Computed values

Within r²SCAN+rVV10, GaZn2CuTe4 [I-42m] is found to have a net moment of 0.00 μB/formula unit.

AlAu6Si [P-1] was studied in r²SCAN, where its net moment equals 0.00 μB/formula unit.

Within PBE+D3(BJ), SnVTe4 [P2/m] is found to have a net moment of 0.00 μB/formula unit.

NpRb4Se5 [I4] was studied in r²SCAN+rVV10, where its net moment equals 1.0 μB/formula unit.

InRh2Np2 [P4/mbm] was studied in HSE (remark: other calculations of this phase find no net moment), where its net moment equals 6.84 μB/formula unit.

Si2O(BO3)2 [P-3] was studied in r²SCAN, where its net moment equals 0.00 μB/formula unit.

FePd2Pt [Pmmm] was studied in GGA-PBEsol (remark: another spin order may be lower), where its net moment equals 3.96 μB/formula unit.

B2 CuZr was studied in r²SCAN (remark: doubtful), where its net moment equals 0.77 μB/formula unit.

Within r²SCAN, TiAl2NiO6 [R3] (remark: the magnetic order is undecided) is found to have a net moment of 2.0 μB/formula unit.

FeTa2B2 [P4/mbm] was studied in GGA-PBE, where its net moment equals 0.00 μB/formula unit.

FeI3O9 [P6_3] was studied in r²SCAN, where its net moment equals 0.00 μB/formula unit.

Sc2GeTe4 [C2/m] was studied in r²SCAN+rVV10, where its net moment equals 0.00 μB/formula unit.

Within r²SCAN+rVV10, CuN2H4 [C2/m] is found to have a net moment of 0.00 μB/formula unit.

Within GGA-PBEsol, La3Si [P4_2/n] is found to have a net moment of 0.00 μB/formula unit.

Within r²SCAN, AgNiTh [Cmcm] is found to have a net moment of 0.00 μB/formula unit.

SrOHI [Pnma] was studied in r²SCAN+rVV10, where its net moment equals 0.00 μB/formula unit.

Mg2AgF5 [Cmcm] was studied in r²SCAN, where its net moment equals 0.00 μB/formula unit.

OsTc5Re3Ge [Pm] was studied in r²SCAN, where its net moment equals 0.00 μB/formula unit.

Within HSE, Mn7Ba24SiO40 [I-4m2] (remark: the magnetic order is undecided) is found to have a net moment of 3.00 μB/formula unit.

TiSmGe [P4/nmm] was studied in r²SCAN (remark: 4f moments left out), where its net moment equals 1.46 μB/formula unit.

Within r²SCAN+rVV10, TiCuBiO4 [P4mm] is found to have a net moment of 0.00 μB/formula unit.

Within r²SCAN, Au3Lu3Sb4 [I-43d] is found to have a net moment of 0.00 μB/formula unit.

Hf3NbC4 [Pm-3m] was studied in r²SCAN, where its net moment equals 0.00 μB/formula unit.

Within r²SCAN+rVV10, Ti(HPO4)2·H2O [P21/c] is found to have a net moment of 0.00 μB/formula unit.

Na2CrPuS4 [P2/m] was studied in r²SCAN, where its net moment equals 0.00 μB/formula unit.

Within MS2, LiNiPO4 [Pnma] (remark: in its own antiferromagnetic order) is found to have a net moment of 0.00 μB/formula unit.

MnHgTe2 [R3m] was studied in r²SCAN+rVV10, where its net moment equals 3.19 μB/formula unit.

Within GGA-PBEsol, Sc2ZrFe [Cmcm] is found to have a net moment of 0.00 μB/formula unit.

Within r²SCANh, gamma-Sn3N4 is found to have a net moment of 0.00 μB/formula unit.

InCrTe4 [P2/m] was studied in r²SCAN, where its net moment equals 0.00 μB/formula unit.

Al16Pd7Hf6 [Fm-3m] was studied in r²SCAN, where its net moment equals 0.00 μB/formula unit.

Ta2Ni2Mn2O9 [P-3c1] was studied in PBE+U, where its net moment equals 0.00 μB/formula unit.